crystal	symmetry	method	result
SnPd4Te5Se5	P3m1	vdW-DF-cx	cell volume 351.3 Å³; number of atoms in the cell 15; volume per atom 23.42 Å³
rock-salt HoSe	Fm-3m	r2SCAN meta-GGA	cell volume (8 atoms) 185.3 Å³
InCl2	Pnna	r2SCAN meta-GGA	cell volume (24 atoms) 761.9 Å³
magnesite (MgCO3)	R-3c	PBE+D4	cell volume (hexagonal axes) 289.4 Å³; number of formula units Z 6; volume per atom 9.648 Å³
LaCoIn2Bi	P4/mmm	HSE06 hybrid DFT	cell volume (5 atoms) 127.4 Å³; volume per atom 25.47 Å³
NaH2BCO5	P-1	r²SCAN+rVV10	cell volume (Z = 2) 179.2 Å³
AgAu2	Immm	DFT (PBEsol)	cell volume (6 atoms) 101.1 Å³
SnIn2	Fm-3m	DFT (PBE)	cell volume 383.7 Å³; number of formula units Z 4
Ag3In	P-3m1	PET-OMat-S (machine-learned potential)	cell volume 77.74 Å³; number of atoms in the cell 4; volume per atom 19.44 Å³
KNbSe3	R3m	MS2	cell volume (hexagonal axes, Z = 3) 407.9 Å³
ordered Ba0.5Sr0.5Al4	C2/m	DFT (PBE)	cell volume (20 atoms) 462.5 Å³
Ta4Pt	Fmmm	HSE06 hybrid DFT	cell volume (20 atoms) 349.1 Å³